First-principles data

iron cobalt silicide (FeCoSi<sub>2</sub>) [No. 4] by DFT (PBEsol) => shortest distance between two atoms 2.274 Å